First-principles data

formula	space group	method	result
ordered MoS<sub>0.5</sub>SeTe<sub>0.5</sub>	No. 156	PBE+D3(BJ)	unit cell volume (6 atoms) 120.6 Å³
Au<sub>2</sub>WS<sub>4</sub>	No. 16	rev-vdW-DF2	unit cell volume (7 atoms) 164.3 Å³